Computed values

When Ac2IrO6 (P21/c) is calculated with r²SCAN shifted to the HSE06 gap, the refractive index extrapolated to infinite wavelength is 2.35, the high-frequency dielectric constant is 5.50, the refractive index n (λ = 589 nm) is 2.86, the Δn (long-wavelength limit) is 0.099, the birefringence at 589 nm is 0.440 and the E_onset (direct absorption, α = 1/μm) is 2.14 eV.
We ran r²SCAN+rVV10 shifted to the HSE06 gap on SbPO2F6 (P-1) and found that its RI at 589 nm (38° from the c axis) is 1.47, its RI at 589 nm (55° from the c axis) is 1.48 and its RI at 589 nm (vibration direction 31° from b) is 1.49.
We ran r²SCAN on HfCu (P4/nmm) and found that its shear modulus μ is 58 GPa and its tensile modulus is 152 GPa.
When CaWO4 (Cmc21) is calculated with r²SCAN, the highest frozen-ion linear electro-optic coefficient is 2.50 pm/V.
When neutral V_B in Fe2BP3O12 (P6_3/m, No. 176) (boron-rich environment) is calculated with r²SCAN+U, the defect formation enthalpy ΔHf is 10.41 eV.
We ran r²SCAN on Tc2VTi (Fm-3m, No. 225) and found that its mass density is 8.66 g/cc, its energy relative to competing phases is 6 meV/atom, its E_coh is 5.97 eV per atom and its electronic DOS g(EF) is 0.71 per eV per atom.
When Pnna GeAsSe(001) on Fm-3m PbSe(100) is calculated with r²SCAN+rVV10 with HSE06 band edges, the VBO (film − the substrate) is -1.32 eV and the CBO (film − the substrate) is 0.649 eV.
When In2ZrF6 (P-3m1) is calculated with r²SCAN+rVV10, the area-normalized exfoliation energy is 17.8 meV/Å^2, the energy of exfoliation is 56 meV/atom, the IE (monolayer) is 6.24 eV, the χ (monolayer) is 1.98 eV and the overall nucleus-to-nucleus thickness of the 2D sheet is 5.45 Å.